orthorhombic SrLaPtAu [Amm2, #38] / DFT-r2SCAN / shortest Pt–Au distance: 3.00 Å / shortest La–Pt distance: 3.09 Å / shortest Sr–Au distance: 3.13 Å
rhombohedral Ba2Sc2Mg15 [R-3m, #166] / DFT-r2SCAN / distance between nearest scandium atoms: 3.00 Å / distance between nearest magnesium atoms: 3.04 Å / shortest Ba–Sc distance: 3.77 Å